DFT results

C13H12BrCl2NO5 in P-1 / r²SCAN+rVV10 shifted to the HSE06 gap / onset of direct absorption at 1 per μm: 3.87 eV / calculated onset above band gap: 0.07 eV / onset of direct absorption at 10 per μm: 3.90 eV / direct absorption at 589 nm: 0.00 per μm / efficiency of an ideal solar cell 0.5 μm thick by direct absorption: 0.1 %
BiTiSbO6 in P-31c / r²SCAN with spin–orbit coupling / valence spin splitting: 0.00 meV / valence spin splitting coefficient α: 0.00 eV Å / conduction spin splitting: 0.00 meV / conduction spin splitting coefficient α: 0.00 eV Å
Sr3Ag4In4(001) slab in Immm, top layer a half-occupied layer of SrAg2, then Sr / DFT-r2SCAN / surface energy: 0.72 J/m2
Ga4AlP4Sb in Imm2, -3% biaxial strain in the (001) plane / MACE-MPA-0 (machine-learned potential) / energy relative to the unstrained cell: 13.98 meV/atom / mean in-plane stress, positive in tension: -3.331 GPa